Computed values

crystal & symmetry & method & remark & result \\
\hline
Sn2Ge5Si & P3m1 & HSE & - & cell volume V (8 atoms) 203.7 Å³; volume per atom 25.46 Å³ \\
RhPd2In6 & P-3m1 & r²SCAN & - & cell volume V (Z = 1) 193.8 Å³; volume per atom 21.53 Å³ \\
As2Se2S & P2_1/m & r²SCAN+rVV10 & - & unit cell volume (Z = 2) 235.1 Å³ \\
Y2AuPd3 & P4mm & HSE & - & unit cell volume 117.8 Å³; number of formula units Z 1; volume per atom 19.64 Å³ \\
rutile manganese(II) fluoride & - & PBE+U & - & cell volume V (Z = 2) 83.64 Å³; volume per atom 13.94 Å³ \\
Ca3ScPt4 & P4/mmm & HSE & - & volume of the conventional unit cell (Z = 1) 162.3 Å³ \\
Ti3C2N & Immm & GFN1-xTB (tight binding) & - & cell volume V (Z = 2) 115.4 Å³; volume per atom 9.616 Å³ \\
iron arsenic sulfide & P2_1/c & r²SCAN & - & unit cell volume 170.6 Å³; number of formula units Z 4 \\
TaNbP2 & P3m1 & GGA-PBEsol & - & conventional cell volume 188.8 Å³; number of formula units Z 3 \\
SnTe & P21/m & r²SCAN+rVV10 & doubtful & unit cell volume 126.6 Å³; number of atoms in the cell 4; volume per atom 31.66 Å³ \\
magnetite (Fe3O4) & Fd-3m & DFT-LDA & - & unit cell volume 534.2 Å³; number of formula units Z 8; volume per atom 9.540 Å³ \\
BaCaAg2As2 & P-3m1 & LDA+SOC & - & cell volume 138.0 Å³; number of atoms in the cell 6 \\